Calculated properties

We ran DFT (r2SCAN) on TiTaNb2C4 (P2/m) and found that its ΔHf is -0.77 eV atom⁻¹.
We ran DFT (r2SCAN) on Mg2ZnP2 (P3m1) and found that its hole eff. mass (ab plane) is 1.5 m_0 and its m*h,∥c is 0.23 m_0.
When TiVCu4Al2 (P4/mmm) is calculated with DFT (r2SCAN) (remark: With all its spins parallel, the crystal lies 42 meV per spin above this order in r2SCAN, which is far more than in the model. So its spins don't follow the model, and none of these values can be relied on), the magnon energy bandwidth is 206 meV.
When Li2TlBiI4Br2 (P1) is calculated with DFT (PBEsol), the static dielectric constant is 13.8.
We ran r2SCAN with spin–orbit coupling on electrons in the conduction band of Ag2HgSnSe2S2 (Fmm2) (remark: The undoped crystal's own electrons and holes change the coefficient by 10 μV/K or more up to 10¹⁸ per cm³ at 300 K, up to 10¹⁹ at 600 K and up to 10¹⁹ at 900 K, and the second set's often at heavier doping and lower temperature too. Those values hang on the gap, and on giving electrons and holes the same relaxation time. r2SCAN usually makes a gap too narrow. HSE06 gives these bands a gap of 0.59 eV) and found that its thermopower S with 1e+18 carriers/cm³ at room temperature is -101 μV/K and its thermopower S with 1e+19 carriers/cm³ at room temperature is -53 μV/K.
When Ga3AsSe3 (R3m) is calculated with r2SCAN+rVV10, the shear modulus is 33 GPa and the Young's modulus is 83 GPa.
When electrons in the conduction band of Sr3MgPtO6 (R-3c) is calculated with r2SCAN with spin–orbit coupling (remark: The electrons are so heavy that they may hop rather than move in bands, which the calculation assumes), the thermopower S with 1e+18 carriers/cm³ at 600 K is -861 μV/K, the thermopower S with 1e+19 carriers/cm³ at 600 K is -663 μV/K, the thermopower S with 1e+20 carriers/cm³ at 600 K is -465 μV/K and the thermopower S with 1e+21 carriers/cm³ at 600 K is -267 μV/K.
We ran hybrid DFT (HSE06) on O_P in In3GaP4 (P-43m) and found that its (0/+) defect level above the top of the valence band is 1.27 eV, its (0/+) defect level below the bottom of the conduction band is 0.30 eV, its (-/0) defect level above the top of the valence band is 1.34 eV and its (-/0) defect level below the bottom of the conduction band is 0.23 eV.
When Mg2Ir2Ga3 (C2/m) is calculated with DFT (r2SCAN), the shear modulus is 47.1 GPa, the Young's modulus is 123 GPa, the Poisson's ratio σ is 0.30, the mass density is 9.03 g/cm3, the bulk modulus −V(∂P/∂V) is 98.2 GPa and the A^U is 1.4.
We ran r2SCAN+rVV10 on BeAg2GeSe4 (I-42m) and found that its mean atomic volume is 22.7 Å^3/atom.
We ran DFT (r2SCAN) on Sc4NiPdCu2 (R-3m) and found that its ħω_p is 5.42 eV, its Fermi velocity vF (rms) is 5.22 ×10⁵ m/s, its ρλ is 9.07 ×10⁻¹⁶ Ω m², its ħω_p,min is 5.34 eV, its maximum Drude plasma frequency is 5.47 eV and its resistivity × MFP along the best axis is 8.93 ×10⁻¹⁶ Ω m².
When AgCuSb2Se4 (C2) is calculated with r2SCAN+rVV10, the second-order elastic constant C11 is 78.9 GPa, the second-order elastic constant C12 is 36.4 GPa, the second-order elastic constant C13 is 40.7 GPa, the second-order elastic constant C22 is 29.3 GPa, the second-order elastic constant C23 is 31.8 GPa and the second-order elastic constant C33 is 84.0 GPa.
When CoRuRh2 (Pmmm) is calculated with r2SCAN with spin–orbit coupling, the orbital magnetic moment of cobalt with spins along the a axis is 0.082 μB and the Co orbital moment for magnetization along the b axis is 0.096 μB.
When RbBaCrO4 (Pnma) is calculated with r2SCAN+U, the ΔHf is -2.45 eV atom⁻¹.
When CdGaSbS (R3m) is calculated with r2SCAN+rVV10 and r2SCAN, the electron–LO-phonon coupling constant αe is 0.185, the electron polaron binding energy is 5.9 meV, the effective mass of the electron polaron is 0.11 m_0, the hole Fröhlich coupling constant is 0.335, the hole polaron binding energy is 11 meV and the polaron-renormalized hole effective mass is 0.39 m_0.
When MgCoIn (Pmmm) is calculated with DFT (r2SCAN), the small-sphere absorption in water over the 400–700 nm range is 18 μm²/μm³ and the small-sphere absorption in water over the 700–1350 nm range is 2.9 μm²/μm³.